crystal  space group  system  theory  result  observed
Cs2TlVS4  I-42m  -  GGA-PBE  density 3.97 g/cm³; energy above competing phases 31 meV/atom; cohesive energy 3.63 eV/atom  -
Pd3Ga2Al3Si  Imm2  -  r2SCAN meta-GGA  share of sunlight that a flat surface absorbs 22 %; plasmonic quality −ε1/ε2 at 532 nm 1.03; reflectance at 532 nm 58 %; transmittance of daylight through a film 10 nm thick 59 %; contrast of the reflectance between polarisations at 532 nm 8 points  -
Sr2ZrGeO6  I4/m  -  r2SCAN meta-GGA  volume 12.4 Å³ per atom  -
3R-CuAlO2  -  -  PBEsol+D3  calculated band gap 1.99 eV  -
KZn4P3  P4/mmm  -  r²SCAN+rVV10  density 4.16 g/cm³; energy above competing phases 10 meV/atom; cohesive energy 2.67 eV/atom  -
MnCrCl4  Fdd2  -  r²SCAN+U  calculated band gap 1.49 eV  -
hexagonal Laves phase HfFe2  -  -  GGA-PBE  density 11.31 g/cm³; energy above competing phases 16 meV/atom; cohesive energy 5.74 eV/atom; states at Fermi level 0.69 per eV per atom  -
SrIr2Al2  P4/nmm  (101) face  r2SCAN meta-GGA  work function 3.08 eV  -
orthorhombic BaSi2  Pnma  neutral Ba vacancy (9-fold site), 24-atom cell, Ba-rich  GGA-PBE  formation energy 4.19 eV  -
Pb2(CO3)(SeO3)  R3  -  r²SCAN+rVV10  net magnetic moment 0.00 μB per atom  -
Na3CuFe2O6  C2/m  -  r²SCAN+U  volume 10.7 Å³ per atom  -
wurtzite SiC  -  +1.6% isotropic strain within the (11-20) plane  PBEsol on HSE06 bands + SOC  electron mobility at 300 K (mean over directions) 1554 cm²/(V s); electron mobility at 300 K (in the strained plane, on average) 1708 cm²/(V s); electron mobility at 300 K (normal to the strained plane) 1248 cm²/(V s); hole mobility at 300 K (mean over directions) 321.8 cm²/(V s); hole mobility at 300 K (in the strained plane, on average) 139.8 cm²/(V s); hole mobility at 300 K (normal to the strained plane) 685.8 cm²/(V s)  unstrained SiC (4H, P63mc): hole mobility = 115 cm²/(V s) (298 K); unstrained SiC (α): electron mobility = 400 cm²/(V s) (300 K, pure material, phonon-limited)
brannerite CdV2O6  -  -  r²SCAN+rVV10  density 4.89 g/cm³; energy above competing phases -31 meV/atom; cohesive energy 5.49 eV/atom  density = 4280 kg/m³, or 4.28 g/cm³
Tl3TaS4  P-43n  -  r²SCAN+rVV10  density 5.97 g/cm³; energy above competing phases 124 meV/atom; cohesive energy 4.13 eV/atom  -
KRh2P2  I4/mmm  -  DFT-LDA  density of states within about 0.2 eV of the Fermi level 0.284 states/eV per atom  -
LaCoIn5  P4/mmm  -  GGA-PBEsol  resistivity at 300 K of a square wire 8 nm wide 27.4 μΩ cm  -